According to r2SCAN shifted to the HSE06 gap, hexagonal Li8O6Ti [P63cm] has an ordinary refractive index at 589 nm of 1.73 and a c-axis refractive index at 589 nm of 1.72. At the r²SCAN level, cubic ordered Mg0.75Cd0.25Se [P-43m] shows an atomic volume of 27 Å3/atom. At the HSE06+SOC level, negative charge carriers (e⁻) in monoclinic CaO4Sb2 [C2/m] shows a S (900 K, doping 1e+18 cm⁻³) of -721 μV/K, a S (900 K, doping 1e+19 cm⁻³) of -523 μV/K, a S (900 K, doping 1e+20 cm⁻³) of -327 μV/K and a S (900 K, doping 1e+21 cm⁻³) of -155 μV/K. At the HSE level, monoclinic CaO8P2Zr [C2/m] shows a theoretical E_gap of 5.5 eV. At the r²SCAN level, Rh2MnPb [Fm-3m] shows a hyperbolic window width ΔE of 0.00 eV, a chroma C* of 4, a L* of 74, an a* value of 2, a CIELAB b* of 4 and a smallest principal plasma frequency ħω_p of 4.68 eV. At the r²SCAN level, V_Sr[0] in tetragonal F4SrZn [I41/a] (strontium-rich environment) shows a formation energy before relaxation of 15.58 eV and a Δμ_tot of 2 μ_B. According to GGA-PBEsol, the (100) orthorhombic GaInNSb surface [Pmn21] (slab thickness = 9.6 Å) has a theoretical E_gap of 0.4 eV. At the r²SCAN level, Y3RhGe2 [Pnma] shows a NN Rh–Ge separation of 2.57 Å and a NN Y–Rh separation of 2.81 Å. At the r2SCAN+DMFT at 600 K level, cubic Li3N2Ti [Ia-3] (double counting: following, bands: r2scan, kelvin: 600) shows a magnetic-ion contribution to the states at the poorer edge of the DMFT gap (0 if there is no gap or a wide band sets it) of 0.00 %. At the r²SCAN level, Ba2Cu3F12 [P-1] shows an atomic volume of 13 Å3/atom. At the GFN1-xTB (tight binding) level, Si2Ge3C [Imm2] (+1% biaxial strain in the (001) plane, other dimensions held) shows a lowest zone-center optical phonon frequency (negative if imaginary) of 78.42 cm^-1. At the r²SCAN level, rhombohedral Ir3NiY2 [R-3m] shows a shear modulus G of 79 GPa and a Young's modulus (Y) of 209 GPa.